a-Al0.7Ta0.3O1.8/SiGe3 / r2SCAN with hybrid band edges (remark: a learned potential made the glass; this method failed its lab check) / electron barrier height 2.256 eV / hole barrier height 3.57 eV
cubic TiW(100) [bcc (100)]/cubic In2O3(100) interface / r2SCAN+rVV10 with HSE06 band edges (remark: this method failed a lab check: a barrier's change between two metals on one substrate) / Schottky barrier height for electrons -0.773 eV / Schottky barrier height for holes 3.38 eV
interface between Co(0001) and fluorite-type CaF2(111) / r2SCAN+rVV10 with HSE06 band edges / Schottky barrier height for electrons 3.74 eV
hexagonal Re(10-11)/rhombohedral MgTiO3(01-12) interface / r2SCAN+rVV10 with HSE06 band edges (remark: this method failed a lab check: a barrier's change between two metals on one substrate) / Schottky barrier height for electrons 1.48 eV / Schottky barrier height for holes 3.78 eV
ScZn12 on a GaAs(110) substrate / r2SCAN with HSE06 band edges (remark: this method failed its lab check) / Schottky barrier height for electrons 0.52 eV / Schottky barrier height for holes 0.71 eV
amorphous Al0.7Mg0.3O0.98N0.25 on GaN / r2SCAN with hybrid band edges (remark: a learned potential made the glass; this method failed a lab check: barrier for electrons) / electron barrier height 1.61 eV
Ni(001) on CaF2(111) (fluorite structure) / r2SCAN+rVV10 with HSE06 band edges / Schottky barrier height for electrons 3.69 eV
tetragonal FePt(100)/cubic La2Zr2O7(110) interface / r2SCAN+rVV10 with HSE06 band edges (remark: this method failed a lab check: a barrier's change between two metals on one substrate) / Schottky barrier height for electrons 1.39 eV / Schottky barrier height for holes 4.16 eV
Rh2Si on Si(001), with segregated Ca / r2SCAN with HSE06 band edges (remark: this method failed its lab check) / Schottky barrier height for electrons 0.58 eV / Schottky barrier height for holes 0.54 eV
Nb3In on diamond(001) / r2SCAN with HSE06 band edges (remark: this method failed its lab check) / Schottky barrier height for electrons 3.87 eV / Schottky barrier height for holes 1.43 eV
interface between Ni(001) and lithium niobate-type LiNbO3(11−20) / r2SCAN+rVV10 with HSE06 band edges / Schottky barrier height for electrons 1.27 eV
Ti3Pd5 on a 3C-SiC(001) substrate / r2SCAN with HSE06 band edges (remark: this method failed its lab check) / Schottky barrier height for electrons 0.37 eV / Schottky barrier height for holes 1.86 eV
monolayer arsenene on Co(10-10) / r2SCAN+rVV10 with HSE06 band edges (remark: the sheet didn't stay whole; this method failed a lab check: a barrier's change between two contacts, against spectra) / Schottky barrier height for electrons 0.788 eV / Schottky barrier height for holes 1.317 eV
OsB2 on an α-Ga2O3(0001) substrate / r2SCAN with HSE06 band edges (remark: this method failed its lab check) / Schottky barrier height for electrons 0.45 eV / Schottky barrier height for holes 4.17 eV
Re2P on CdSe(0001) / r2SCAN with HSE06 band edges (remark: this method failed its lab check) / Schottky barrier height for electrons 0.01 eV / Schottky barrier height for holes 1.41 eV
Au3In on ZnTe(001) / r2SCAN with HSE06 band edges (remark: this method failed its lab check) / Schottky barrier height for electrons 1.24 eV / Schottky barrier height for holes 0.72 eV
orthorhombic CrB(010)/orthorhombic Te2SO7(010) interface / r2SCAN+rVV10 with HSE06 band edges (remark: this method failed a lab check: a barrier's change between two metals on one substrate) / Schottky barrier height for electrons 4.18 eV / Schottky barrier height for holes 0.647 eV
cubic NdHg(100)/trigonal CaCd2As2(0001) interface, fit 2 / r2SCAN+rVV10 with HSE06 band edges (remark: this method failed a lab check: a barrier's change between two metals on one substrate; 4f levels left out) / Schottky barrier height for electrons 0.00666 eV / Schottky barrier height for holes 0.899 eV
Zr3Cu4Si2 on a 3C-SiC(001) substrate / r2SCAN with HSE06 band edges (remark: this method failed its lab check) / Schottky barrier height for electrons 0.32 eV / Schottky barrier height for holes 1.90 eV
YZn on an α-Ga2O3(0001) substrate / r2SCAN with HSE06 band edges (remark: this method failed its lab check) / Schottky barrier height for electrons -0.04 eV / Schottky barrier height for holes 4.67 eV
cubic YB12(110)/cubic La2Hf2O7(110) interface / r2SCAN+rVV10 with HSE06 band edges (remark: this method failed a lab check: a barrier's change between two metals on one substrate) / Schottky barrier height for electrons 1.80 eV / Schottky barrier height for holes 4.10 eV
interface between Pd(111) and fluorite-type PbF2(111) / r2SCAN+rVV10 with HSE06 band edges / Schottky barrier height for electrons 2.94 eV
TaN on ZnS(110) / r2SCAN with HSE06 band edges (remark: this method failed a lab check: a barrier's change between two contacts on one III–V crystal; this method failed a lab check: a barrier's change between two nitrides or other such compounds on Si or Ge) / Schottky barrier height for electrons 1.30 eV / Schottky barrier height for holes 2.06 eV
cubic LaZn(100)/orthorhombic SiSe2(010) interface / r2SCAN+rVV10 with HSE06 band edges (remark: this method failed a lab check: a barrier's change between two metals on one substrate) / Schottky barrier height for electrons 0.988 eV / Schottky barrier height for holes 1.67 eV